DFT results

Compound  Symmetry  Case  Method  S at carrier concentration 1e+18 cm⁻³ and T = 300 K [uV/K]  S at carrier concentration 1e+19 cm⁻³ and T = 300 K [uV/K]  S at carrier concentration 1e+20 cm⁻³ and T = 300 K [uV/K]  S at carrier concentration 1e+21 cm⁻³ and T = 300 K [uV/K]
MoLi6N4  P42/nmc  mobile electrons  HSE06 + spin-orbit coupling  -626  -428  -236  -82